[optB88-vdW] Pb8S5SeTe2 (P2/m) (remark: doubtful): reciprocal of the direction-averaged inverse hole effective mass = 0.120 m₀
[mBEEF] krypton (Fm-3m), (111) in-plane biaxial strain of +2% (remark: doubtful): reciprocal of the direction-averaged inverse hole effective mass = 3.034 m₀
[DFT-LDA] Hf3S5Te (P31m): reciprocal of the direction-averaged inverse hole effective mass = 0.364 m₀
[HLE16] AlPS3 (C2/m) (remark: doubtful): reciprocal of the direction-averaged inverse hole effective mass = 0.837 m₀